Ba2Si3O8 (P21/c) was studied in DFT-r2SCAN (remark: without LO-TO splitting), where its highest phonon wavenumber at q = 0 (without LO–TO splitting) equals 1163 cm^-1. Within r²SCAN+rVV10, MnBaSi (P4/nmm) is found to have an elastic constant C11 of 89.4 GPa, an elastic constant C12 of 2.2 GPa, an elastic constant C13 of 20.7 GPa, an elastic constant C33 of 37.6 GPa, an elastic constant C44 of 18.8 GPa and an elastic constant C66 of 40.1 GPa. IrGeP (Pmn21) was studied in G0W0@r²SCAN (with r²SCAN's spin-orbit coupling added), where its calculated minimum direct band gap (G0W0+SOC) equals 0.98 eV and its lowest direct bandgap relative to the fundamental bandgap (one-shot GW with spin-orbit interaction) equals 0.60 eV. AgAlF5 (Immm) was studied in DFT-HSE06, where its calculated bandgap equals 2.66 eV. Within DFT-r2SCAN, Li3CaReN3 (R-3) is found to have an electric field gradient (EFG) V_zz at nitrogen nuclei of -2.15 ×10²¹ V/m², a η_Q(N) of 0.77, a N quadrupolar coupling constant C_Q (absolute value) of 1.06 MHz and a highest N NQR frequency of 1.00 MHz. Mn6Sn2CN (P4/mmm) was studied in DFT-r2SCAN, where its unscreened Drude ħω_p equals 3.39 eV, its smallest eigenvalue of the unscreened plasma frequency tensor equals 3.26 eV, its lowest plasmon energy equals 15.55 eV, its −ε_1/ε_2 at 633 nm equals 0.04, its solar absorptivity of the opaque material equals 46 % and its daylight transmission at 10 nm thickness equals 30 %. In3SbSe6 (P21/m) was studied in r²SCAN+rVV10 (remark: has imaginary modes; without LO-TO splitting), where its highest phonon wavenumber at q = 0 (without LO–TO splitting) equals 214 cm^-1. Within DFT-r2SCAN, K2LiPdF6 (I4/mmm) is found to have a m_e* in the ab plane of 3.1 m₀ and an electron effective mass m_e* along the c direction of 5.3 m₀. MgCa3F8 (Immm) (in the MgCd3F8 lattice) was studied in DD-RSH-CAM, where its calculated bandgap equals 13.60 eV. Ru3WTi2Ta2 (P4/mmm) (4/4 SL) was studied in DFT (LDA) (remark: doubtful: it includes the strain energy of another functional's geometry), where its E_f equals -0.41 eV/atom. Sr2MnFeO6 (Fm-3m) was studied in r²SCAN+U, where its Sr 4d projected DOS at the Fermi level (states/eV per Sr atom) equals 0.019, its Mn 3d projected DOS at the Fermi level (states/eV per Mn atom) equals 0.080, its Fe 3d projected DOS at the Fermi level (states/eV per Fe atom) equals 0.18 and its O 2p projected DOS at the Fermi level (states/eV per O atom) equals 0.46. Within r²SCAN+rVV10 with HSE06 band edges, Fm-3m Au(100) on P4/nmm BaZrN2(001) (remark: this method failed a lab check: a barrier's change between two metals on one substrate) is found to have an electron barrier height of 1.67 eV and a hole barrier height of 0.317 eV. Within DFT-r2SCAN, RhLi4H6 (R-3c) is found to have a resistivity × MFP, worst axis of 21.2 ×10⁻¹⁶ Ω m². Cd2Ge2AsP3 (C2) (uniaxial [100] strain of +2%) was studied in vdW-DF-cx, where its calculated minimum direct energy gap equals 0.328 eV. Ga9Sr5 (Cmcm) was studied in DFT-r2SCAN, where its gallium 4s occupation number per atom equals 1.2, its Ga 4s-band center vs. E_F (occupied states) equals -6.28 eV, its gallium 4p occupation number per atom equals 2.5 and its Ga 4p-band center vs. E_F (occupied states) equals -2.38 eV. Within r²SCAN+U, CoAs2O4 (P42/m) (T = 600 K) is found to have a Λ_median of heat-carrying phonons of 17 nm, a median velocity of the phonons responsible for heat conduction of 2.6 km s⁻¹ and a median lifetime of heat-carrying phonons of 6.4 ps.